With r2SCAN meta-GGA, we obtain for Mn4Co8Si2AsP (P4/mmm) a shear modulus of 109 GPa and a Young's modulus of 282 GPa.

With r2SCAN meta-GGA, we obtain for Rb2NaNp3O12 (R-3m) a calculated band gap of 1.2 eV.

With r2SCAN meta-GGA, we obtain for Sc5Mg4Pt4 (I4/m) a shear modulus of 22.3 GPa, a Young's modulus of 61.8 GPa, a Poisson ratio of 0.39, a density of 7.26 g/cm³, a hydrostatic bulk modulus of 91.5 GPa and a universal anisotropy index of 1.4.

Calculations on FeRhPd2 (P4/mmm) (spins parallel) with DFT-LDA yield a density of states within about 0.4 eV of the Fermi level of 1.085 states/eV per atom, a spin polarisation near the Fermi level of -16.02 % and a largest spin moment on one atom of 3.155 μB.

With r2SCAN+rVV10, we obtain for Rb2Na2HgAs2 (R-3m) a mean Bader basin volume (Rb) of 31.4 Å³, a mean Bader basin volume (Na) of 13.0 Å³, a mean Bader basin volume (Hg) of 48.7 Å³ and a mean Bader basin volume (As) of 51.4 Å³.

Calculations on Er3BeCrS7 (P63) (at 600 K) with r2SCAN meta-GGA yield a lattice thermal conductivity within one 100 nm grain (a) of 0.64 W/(m K), a lattice thermal conductivity within one 100 nm grain (b) of 0.64 W/(m K) and a lattice thermal conductivity within one 100 nm grain (c) of 1.2 W/(m K).

Calculations on Y2Pt3GeSi4 (P-4m2) with r2SCAN meta-GGA yield an energy of formation of -1.0 eV per atom.

With r2SCAN meta-GGA, we obtain for Ca2InGaS5 (Cmc21) a quadrupole coupling size (Ga) of 16.6 MHz and a highest NQR line (Ga) of 8.86 MHz.

Calculations on ZrIr5 (Cmmm) with r2SCAN meta-GGA yield an electrons per atom (filled shells, Zr 4d) of 3.1, a band centre from the Fermi level (filled shells, Zr 4d) of -3.41 eV, an electrons per atom (filled shells, Ir 5d) of 7.9 and a band centre from the Fermi level (filled shells, Ir 5d) of -3.39 eV.

Calculations on the InP–a-Sr0.9Al0.1O1.05 interface with dielectric-dependent PBE0 (remark: a learned potential made the glass; this method failed its lab check) yield a calculated insulator gap of 4.510 eV.

Calculations on Co3Ni5B8 (Cm) with OFR2 (remark: doubtful: the average over energy may be far from the value at the Fermi level itself, and can even change the other way) yield a density of states within about 0.4 eV of the Fermi level of 0.485 states/eV per atom.

Calculations on Ag4GeTe4 (Cmcm) with r2SCAN+rVV10 yield a field gradient Vzz (Ge) of -0.86 ×10²¹ V/m², a field gradient's asymmetry (Ge) of 0.34, a quadrupole coupling size (Ge) of 4.09 MHz and a highest NQR line (Ge) of 0.674 MHz.